Simulation summary

Within r2SCAN+rVV10, tetragonal HfO2 is found to have a unit-cell volume (Z = 2) of 65.94 Å³ and a volume per atom of 10.99 Å³.
orthorhombic B4P3Sb (space group Amm2) was studied in PET-MAD-S 1.6 (machine-learned potential), where its volume of the conventional unit cell equals 210.0 Å³ and its number of formula units Z equals 2.
orthorhombic TiSnPb2O6 (space group Pmm2) was studied in DFT-r2SCAN, where its volume of the unit cell (10 atoms) equals 132.4 Å³.
orthorhombic Li2GeMn3O8 (space group Cmc21) was studied in PBE+U, where its unit cell volume (Z = 4) equals 566.2 Å³ and its volume per atom equals 10.11 Å³.
Within DFT-PBEsol, orthorhombic SnFeCu2S4 (space group Fmm2) is found to have a cell volume of 608.6 Å³ and a number of atoms in the cell of 32.
Within DFT-r2SCAN, orthorhombic Pt3Pd2Mn3 (space group Cmmm) is found to have a volume of the unit cell of 237.6 Å³ and a number of formula units Z of 2.
tetragonal ZnCoGe (space group P4/nmm) was studied in DFT-r2SCAN, where its cell volume V equals 82.20 Å³ and its number of formula units Z equals 2.
Within DFT-HSE06, orthorhombic Ni5Ag (space group Cmmm) (remark: doubtful: the cell isn't fully relaxed) is found to have a unit cell volume of 157.0 Å³, a number of atoms in the cell of 12 and a volume per atom of 13.09 Å³.
alpha-Ta2C (space group P-3m1) was studied in PET-OMat-S (machine-learned potential), where its volume of the conventional unit cell equals 41.81 Å³, its number of atoms in the cell equals 3 and its volume per atom equals 13.94 Å³.
Within AM05, rock salt ZnS (space group Fm-3m) is found to have a cell volume (8 atoms) of 126.7 Å³.
orthorhombic Al5Cu6Ta (space group Cmmm) was studied in DFT-r2SCAN, where its conventional cell volume equals 320.9 Å³ and its number of formula units Z equals 2.
orthorhombic Sc4CSe2S (space group Cmmm) was studied in HISS, where its unit cell volume (Z = 2) equals 284.4 Å³ and its volume per atom equals 17.78 Å³.
Within r2SCAN+D4, tetragonal ZnAg4Ca5 (space group P4/mmm) is found to have a volume of the conventional unit cell (Z = 1) of 245.9 Å³ and a volume per atom of 24.59 Å³.
Within MACE-MPA-0 (machine-learned potential), TaFe2 (space group P63/mmc) is found to have a cell volume of 157.9 Å³ and a number of atoms in the cell of 12.
Zr2PI2 (space group P-3m1) was studied in r2SCAN+rVV10, where its unit cell volume (5 atoms) equals 133.1 Å³ and its volume per atom equals 26.62 Å³.
Mg2ZnCdIn2 (space group P-4m2) was studied in DFT-HSE06, where its unit cell volume equals 143.0 Å³ and its number of formula units Z equals 1.